DFT results

Within r²SCAN+rVV10, melt-quenched amorphous 71.8SiO2·16B2O3·6.4P2O5·5.8Li2O (remark: a learned potential made the glass; the cells have voids; this method failed its lab check; its conductivities tend to be low) is found to have an Allen–Feldman thermal conductivity κ_AF at T = 100 K of 0.412 W/m-K, an Allen–Feldman thermal conductivity κ_AF at T = 150 K of 0.560 W/m-K, an Allen–Feldman thermal conductivity κ_AF at T = 200 K of 0.666 W/m-K, an Allen–Feldman thermal conductivity κ_AF at T = 250 K of 0.745 W/m-K, an Allen–Feldman thermal conductivity κ_AF at T = 400 K of 0.892 W/m-K and an Allen–Feldman thermal conductivity κ_AF at T = 500 K of 0.948 W/m-K.
melt-quenched amorphous Si0.6Al0.4O1.668N0.088 was studied in r²SCAN+rVV10 (remark: a learned potential made the glass; this method failed its lab check; its conductivities tend to be low), where its Allen–Feldman thermal conductivity κ_AF at T = 100 K equals 0.452 W/m-K, its Allen–Feldman thermal conductivity κ_AF at T = 150 K equals 0.655 W/m-K, its Allen–Feldman thermal conductivity κ_AF at T = 200 K equals 0.803 W/m-K, its Allen–Feldman thermal conductivity κ_AF at T = 250 K equals 0.911 W/m-K, its Allen–Feldman thermal conductivity κ_AF at T = 400 K equals 1.10 W/m-K and its Allen–Feldman thermal conductivity κ_AF at T = 500 K equals 1.17 W/m-K.
melt-quenched amorphous (SnO2)0.761(In2O3)0.136(ZnO)0.102 was studied in r²SCAN+rVV10 (remark: a learned potential made the glass; this method failed its lab check; its conductivities tend to be low), where its Allen–Feldman thermal conductivity κ_AF at T = 100 K equals 0.434 W/m-K, its Allen–Feldman thermal conductivity κ_AF at T = 150 K equals 0.577 W/m-K, its Allen–Feldman thermal conductivity κ_AF at T = 200 K equals 0.677 W/m-K, its Allen–Feldman thermal conductivity κ_AF at T = 250 K equals 0.747 W/m-K, its Allen–Feldman thermal conductivity κ_AF at T = 400 K equals 0.856 W/m-K and its Allen–Feldman thermal conductivity κ_AF at T = 500 K equals 0.889 W/m-K.
amorphous As29Se53Te18 was studied in r²SCAN+rVV10 (remark: a learned potential made the glass; this method failed its lab check; its conductivities tend to be low), where its Allen–Feldman thermal conductivity κ_AF at T = 100 K equals 0.132 W/m-K, its Allen–Feldman thermal conductivity κ_AF at T = 150 K equals 0.139 W/m-K, its Allen–Feldman thermal conductivity κ_AF at T = 200 K equals 0.141 W/m-K, its Allen–Feldman thermal conductivity κ_AF at T = 250 K equals 0.143 W/m-K, its Allen–Feldman thermal conductivity κ_AF at T = 400 K equals 0.144 W/m-K and its Allen–Feldman thermal conductivity κ_AF at T = 500 K equals 0.145 W/m-K.
amorphous Sn44Si29Zn15In12 oxide was studied in r²SCAN+rVV10 (remark: a learned potential made the glass; this method failed its lab check; its conductivities tend to be low), where its Allen–Feldman thermal conductivity κ_AF at T = 100 K equals 0.398 W/m-K, its Allen–Feldman thermal conductivity κ_AF at T = 150 K equals 0.521 W/m-K, its Allen–Feldman thermal conductivity κ_AF at T = 200 K equals 0.602 W/m-K, its Allen–Feldman thermal conductivity κ_AF at T = 250 K equals 0.658 W/m-K, its Allen–Feldman thermal conductivity κ_AF at T = 400 K equals 0.747 W/m-K and its Allen–Feldman thermal conductivity κ_AF at T = 500 K equals 0.775 W/m-K.
Within r²SCAN+rVV10, melt-quenched amorphous 53.2Ta2O5·22.9Bi2O3·16.5ZnO·7.3Al2O3 (remark: a learned potential made the glass; this method failed its lab check; its conductivities tend to be low) is found to have an Allen–Feldman thermal conductivity κ_AF at T = 600 K of 0.777 W/m-K.
melt-quenched amorphous Ge50Te25Se25 was studied in r²SCAN+rVV10 (remark: a learned potential made the glass; this method failed its lab check; its conductivities tend to be low), where its Allen–Feldman thermal conductivity κ_AF at T = 600 K equals 0.183 W/m-K.
melt-quenched amorphous 58.1CaO-27.1Al2O3-7.9SiO2-6.9MgO (mol%) was studied in r²SCAN+rVV10 (remark: a learned potential made the glass; this method failed its lab check; its conductivities tend to be low), where its Allen–Feldman thermal conductivity κ_AF at T = 600 K equals 1.18 W/m-K.
melt-quenched amorphous 79Al2O3·21P2O5 was studied in r²SCAN+rVV10 (remark: a learned potential made the glass; this method failed its lab check; its conductivities tend to be low), where its Allen–Feldman thermal conductivity κ_AF at T = 600 K equals 1.37 W/m-K.
Within r²SCAN+rVV10, melt-quenched amorphous Si64C10N26 (2.445 g/cm3) (remark: a learned potential made the glass; this method failed its lab check; its conductivities tend to be low) is found to have an Allen–Feldman thermal conductivity κ_AF at T = 600 K of 1.00 W/m-K.
amorphous Ti91Al9 oxide was studied in r²SCAN+rVV10 (remark: a learned potential made the glass; this method failed its lab check; its conductivities tend to be low), where its Allen–Feldman thermal conductivity κ_AF at T = 100 K equals 0.539 W/m-K, its Allen–Feldman thermal conductivity κ_AF at T = 150 K equals 0.814 W/m-K, its Allen–Feldman thermal conductivity κ_AF at T = 200 K equals 1.02 W/m-K, its Allen–Feldman thermal conductivity κ_AF at T = 250 K equals 1.16 W/m-K, its Allen–Feldman thermal conductivity κ_AF at T = 400 K equals 1.40 W/m-K and its Allen–Feldman thermal conductivity κ_AF at T = 500 K equals 1.47 W/m-K.
amorphous As10Se60Te30 was studied in r²SCAN+rVV10 (remark: a learned potential made the glass; this method failed its lab check; its conductivities tend to be low), where its Allen–Feldman thermal conductivity κ_AF at T = 100 K equals 0.127 W/m-K, its Allen–Feldman thermal conductivity κ_AF at T = 150 K equals 0.132 W/m-K, its Allen–Feldman thermal conductivity κ_AF at T = 200 K equals 0.134 W/m-K, its Allen–Feldman thermal conductivity κ_AF at T = 250 K equals 0.135 W/m-K, its Allen–Feldman thermal conductivity κ_AF at T = 400 K equals 0.136 W/m-K and its Allen–Feldman thermal conductivity κ_AF at T = 500 K equals 0.136 W/m-K.
melt-quenched amorphous 74.8In2O3·12.1Al2O3·13.1ZnO was studied in r²SCAN+rVV10 (remark: a learned potential made the glass; this method failed its lab check; its conductivities tend to be low), where its Allen–Feldman thermal conductivity κ_AF at T = 100 K equals 0.443 W/m-K, its Allen–Feldman thermal conductivity κ_AF at T = 150 K equals 0.585 W/m-K, its Allen–Feldman thermal conductivity κ_AF at T = 200 K equals 0.684 W/m-K, its Allen–Feldman thermal conductivity κ_AF at T = 250 K equals 0.751 W/m-K, its Allen–Feldman thermal conductivity κ_AF at T = 400 K equals 0.853 W/m-K and its Allen–Feldman thermal conductivity κ_AF at T = 500 K equals 0.882 W/m-K.